DFT (LDA) run on Bi3Se4 (R-3m, no. 166) finished: unit cell volume (hexagonal axes) = 585.0 Å³, number of atoms in the cell = 21, volume per atom = 27.86 Å³
DFT-PBEsol run on Sr2AlTaS6 (C2/m, no. 12) finished: unit cell volume = 420.4 Å³, number of formula units Z = 2, volume per atom = 21.02 Å³
DFT-PBEsol run on TiVCrN3 (P-3m1) finished: unit cell volume (12 atoms) = 105.5 Å³, volume per atom = 8.794 Å³
SevenNet-0 (machine-learned potential) run on ThPd2H2 (P6/mmm, no. 191) (remark: doubtful: it relaxed to a cell whose proportions differ from the given one's by over 8%) finished: unit cell volume (5 atoms) = 67.71 Å³, volume per atom = 13.54 Å³